formula & space group & functional & colour CIELAB (L*) & colour CIELAB (a*) & colour CIELAB (b*) & colour CIELAB (C*) \\
\hline
MgAuZn & P-62m, hexagonal & DFT-r2SCAN & 93 & 0.00 & 0.00 & 0.00 \\
CaAgGa & Pnma, orthorhombic & DFT-r2SCAN & 83 & -3 & -1 & 3 \\
LaPt₃As & I4mm, tetragonal & DFT-r2SCAN & 73 & -10 & -2 & 10 \\
Zr₃Zn₄ & I4/mmm, tetragonal & DFT-r2SCAN & 77 & -1 & 1 & 2 \\
Hf4Ru5Al & P4/mmm & DFT-r2SCAN & 75 & 1 & 1 & 2 \\
ScTaAg & P4/nmm, tetragonal & DFT-r2SCAN & 77 & -1 & 1 & 1 \\
tetragonal WSi₂ & I4/mmm, tetragonal & DFT-r2SCAN & 74 & 0.00 & -6 & 6 \\
Pt₆CuSb & P4/mmm, tetragonal & DFT-r2SCAN & 84 & 2 & 2 & 2 \\